1. Mo6Co7 (R-3m): r²SCAN highest phonon frequency 341 cm-1, mean phonon frequency 186 cm-1, Debye temperature of the mean phonon frequency 357 K, widest phonon gap 0 cm-1, zero point energy 34.6 meV/atom, isochoric specific heat at 298 K 0.305 J/(g K)
2. ZrTi5Zn4 (P4/mmm): r²SCAN mean Bader basin volume (Ti) 13.3 Å³, mean Bader basin volume (Zn) 18.8 Å³
3. (101)-oriented Ba3InP3 surface (Pnma), terminated by Ba (out of Ba2P), with BaP (out of Ba2P) and P beneath: r2SCAN+rVV10 surface energy 0.63 J/m²
4. AgIrS2 (R-3m): r²SCAN bulk over shear modulus 3.75, longitudinal sound speed 4.37 km/s, transverse sound speed 1.94 km/s, mean sound speed 2.19 km/s, Debye temperature 242 K, minimum lattice thermal conductivity 0.63 W/(m K)